Computed values

CuPt-ordered Ga2AsP, H interstitial / r2SCAN with HSE06 band edges / (+1/-1) CTL above the VBM 0.94 eV / (+1/-1) CTL below the CBM 0.92 eV
B2 IrAl (Pm-3m) / DFT (r2SCAN) / scattering efficiency of the most intense Raman band 0 ×10⁻⁹ per cm per sr / total Raman scattering efficiency S 0 ×10⁻⁹ per cm per sr
Ca3SiO5 (P-43m) / MACE-MPA-0 (machine-learned potential) / lowest optical-branch frequency at the BZ center (negative for an imaginary mode) 148.0 1/cm
zirconia with a largely disordered Au3Pb overlayer, with 7 interfacial O atoms per nm² / DFT (r2SCAN) (remark: a learned potential made the glass) / Φm,vac (separated metal slab) 5.015 eV
CeMgPa2O8 (I-4m2) / DFT (r2SCAN) / Pugh ratio (K/G) 3.06 / longitudinal sound velocity 5.82 km/s / transverse acoustic velocity 2.78 km/s / vm 3.12 km/s / θD 400 K / minimum lattice thermal conductivity 1.2 W/(m K)
Zn10PbSn (I41/amd) / DFT (r2SCAN) / volume 17.2 A^3/atom
Im-3m Li(100) on P63/mmc Tc(0001), fit 3 / r2SCAN+rVV10 / work of separation 2.04 J/m^2 / shortest film–substrate distance 2.61 Å / work function of Li minus that of Tc -1.67 eV
LaPt2Si3 (I4/mmm) / DFT (r2SCAN) / volume 18.4 A^3/atom
BiSc2IrO8 (Cmmm) / r2SCAN shifted to the HSE06 gap / calculated energy difference ΔE (absorption onset minus band gap) 0.13 eV / direct absorption onset at α = 10 μm⁻¹ 2.42 eV / direct contribution to the absorption coefficient at 589 nm 0.00 per μm / ideal solar cell efficiency η (thickness L = 0.5 μm, direct absorption) 17.1 %
BaCaCu2Ga2 (P-3m1) / DFT (r2SCAN) / minimum copper–gallium bond distance d_min 2.55 Å / minimum calcium–copper bond distance d_min 3.03 Å / minimum barium–gallium bond distance d_min 3.53 Å
InCr4S8 (F-43m) / DFT (r2SCAN) / magnetic moment per atom 0.85 μB per atom
IrSi3 (P63mc) / DFT (LDA) / cell length a 4.715 Å / c-axis lattice parameter 6.270 Å [experimental value: a = 4.35, c = 6.63 Å (hexagonal)]